First-principles data

Compound	Symmetry	System	lab value	Functional	Remark	Result
orthorhombic CsB$_{5}$O$_{8}$	#62	-	-	r²SCAN	-	occupation n_5p per Cs atom 5.9; centre of gravity of the occupied Cs 5p states with respect to the top of the valence band -5.77 eV; occupation n_2p per B atom 1.1; centre of gravity of the occupied B 2p states with respect to the top of the valence band -5.17 eV; occupation n_2p per O atom 4.9; centre of gravity of the occupied O 2p states with respect to the top of the valence band -3.08 eV
triclinic C$_{14}$H$_{16}$N$_{4}$S$_{2}$Si	#2	-	-	r²SCAN+rVV10 shifted to the HSE06 gap	-	static refractive index n(0) 1.82; high-frequency relative permittivity 3.31; real part of the complex refractive index at 589 nm 1.87; zero-frequency electronic birefringence Δn(0) 0.130; 589 nm birefringence 0.156; constringence 20
NiRu7	Fm-3m	-	-	MS0	-	electronic DOS in a window of about ±0.2 eV centered on the Fermi energy 0.769 states/eV per atom
tetragonal LaRhIrGe₂	I4̄m2	-	-	r²SCAN	-	perceptual lightness L* 73; CIELAB a* 4; yellowness (b*) -1; CIELAB chroma C* 4
tetragonal K$_{2}$BaYF$_{8}$ (potassium barium yttrium fluoride)	#119	-	-	HSE	-	theoretical direct gap E$_{g}$^dir 0.32 eV
trigonal MgHg$_{2}$ZnTe$_{4}$ (magnesium mercury zinc telluride)	#156	-	-	GGA-PBEsol	-	frequency of the lowest Γ-point optical mode (negative values denote imaginary frequencies) 18.53 cm⁻¹
trigonal MgPaPuO$_{6}$ (magnesium protactinium plutonium oxide)	#163	-	-	r²SCAN	-	magnetic moment at the Pu site 2.72 μB
SrCa3Pt2Pd	R-3m	R-3m order with 50% unlike pairs	-	r²SCAN+SOC	doubtful: it includes the strain energy of another functional's geometry	energy relative to the R3m ordering with 50% unlike pairs 0.269 meV atom⁻¹
triclinic SrCaCo(PO$_{4}$)$_{2}$	#2	calculated at 300 K	-	r²SCAN+U	-	a-axis phonon thermal conductivity κ$_{ph}$ 1.9 W/m·K; lattice thermal conductivity along the b axis 2.1 W/m·K; lattice thermal conductivity along the c axis 1.9 W/m·K
coesite (SiO2)	C2/c	F on O's site, site 8f at 0.21 0.46 0.98, in the growth that favours it most	-	r²SCAN with HSE06 band edges	-	E$_{f}$(q = +1, E$_{F}$ = E$_{VBM}$) -2.76 eV; E$_{f}$(q = 0, E$_{F}$ = E$_{VBM}$) 2.53 eV; E$_{f}$(q = -1, E$_{F}$ = E$_{VBM}$) 7.99 eV
SrZnIn4	Cmcm	-	-	r²SCAN	-	incompressibility 44 GPa
tetragonal intermetallic La$_{2}$ZnSnBi$_{3}$	#115	-	-	r²SCAN+rVV10	-	centre of gravity of the occupied Sn 5s states with respect to the Fermi energy -6.63 eV; occupation n_5p per Sn atom 2.5; centre of gravity of the occupied Sn 5p states with respect to the Fermi energy -1.84 eV; occupation n_6s per Bi atom 1.7; centre of gravity of the occupied Bi 6s states with respect to the Fermi energy -10.77 eV; occupation n_6p per Bi atom 3.6
intermetallic Fe$_{4}$Pd$_{4}$Ni$_{5}$	-	(100)-oriented slab, slab thickness of about 9 Å, indexed in the ordered cell, Fe atoms nearest the surface replaced with Mn	-	HSE	doubtful: the cells may be in different spin or electronic states, so their differences needn't come from the stated change	electronic DOS in a window of about ±0.2 eV centered on the Fermi energy 0.270 states/eV per atom; DOS spin polarization near E$_{F}$ -43.32 %
hexagonal Cs$_{2}$C$_{2}$ (cesium carbide)	#189	-	-	r²SCAN	-	first-order pressure coefficient of the electronic gap -1.0 meV/GPa; theoretical V(dE_g/dV) 0.02 eV; theoretical volume deformation potential of the minimum direct band gap 0.01 eV; bulk modulus (K) 16.9 GPa
K4PbU3O12	Im-3m	-	-	r²SCAN shifted to the HSE06 gap	-	static refractive index n(0) 2.04; high-frequency relative permittivity 4.16; real part of the complex refractive index at 589 nm 2.11; constringence 21; photon energy at which the direct absorption coefficient reaches 1 μm⁻¹ 4.15 eV; theoretical energy difference ΔE (absorption onset minus band gap) 0.82 eV
trigonal MgZnSnF$_{6}$ (magnesium zinc tin fluoride)	#149	-	-	r²SCAN	-	G 25.0 GPa; E 67.7 GPa; Poisson ratio 0.35; mass density 4.32 g cm⁻³; bulk modulus (K) 73.6 GPa; universal anisotropy index (5G_V/G$_{R}$ + K$_{V}$/K$_{R}$ − 6) 1.1
monoclinic Y$_{2}$Ge$_{2}$O$_{7}$	#12	electron transport	-	HSE06+SOC	-	Seebeck coefficient S at room temperature and doping concentration 1e+18 cm⁻³ -391 μV K⁻¹; Seebeck coefficient S at room temperature and doping concentration 1e+19 cm⁻³ -202 μV K⁻¹; Seebeck coefficient S at room temperature and doping concentration 1e+20 cm⁻³ -63 μV K⁻¹
NaCl-type SrO	-	-	zone-centre LO phonon = 487 cm⁻¹ (approximate, from high-frequency cut-off, second-order Raman)	GGA-PBE	-	top Γ-point phonon frequency ν$_{max}$ with the long-range dipole-dipole (LO-TO) correction 446 cm⁻¹; ω$_{LO}$(Γ) 446 cm⁻¹
tetragonal Eu$_{3}$Bi$_{2}$S$_{4}$F$_{4}$ (101) surface	#139	top layer F, then Eu and S	-	r²SCAN+rVV10	-	vertical relaxation of surface fluorine (negative towards the centre of the slab) -0.01 angstrom
hexagonal Zr$_{2}$N$_{2}$Se	#194	Se-site vacancy	-	r²SCAN with HSE06 band edges	further charges may be stable	number of singly occupied orbitals in the +2 charge state 0.00; number of singly occupied orbitals in the +1 charge state 1
monoclinic Cs$_{3}$Ag$_{2}$PuCl$_{8}$ (cesium silver plutonium chloride)	#12	-	-	r²SCAN+rVV10	-	energy above hull (E$_{hull}$) 79 meV atom⁻¹; cohesive energy of the solid 3.50 eV/atom; mass density 4.03 g cm⁻³; energy of formation including the spin-orbit interaction -1.858 eV/atom
orthorhombic BaTi$_{4}$O$_{9}$ (barium titanium oxide)	#59	Ba-site vacancy, growth conditions most conducive to defect formation	-	r²SCAN with HSE06 band edges	-	energy of defect formation with the Fermi level at the gap centre 0.90 eV
inverse spinel Zn2SnO4	Imma	-	Zn2SnO4 (spinel, Fd-3m): density = 6.393 g/cm³ (X-ray density)	HSE	-	theoretical direct gap E$_{g}$^dir 2.86 eV; mass density 6.39 g cm⁻³; energy relative to competing phases 19 meV atom⁻¹
Rh	R-3m	(0001) surface, 4.4 Å film	Rh (phase not stated): work function = 4.8 eV (value at 0 K, vacuum thermionic emission)	rev-vdW-DF2	-	E$_{vac}$ − E$_{F}$ 5.51 eV